{"formula": "Nb2CoIr2", "sg": "Cmmm, #65", "case": "partner: Cu(001)", "xc": "r2SCAN meta-GGA", "r²SCAN adhesion energy per unit area on copper (001) [J/m^2]": 3.40}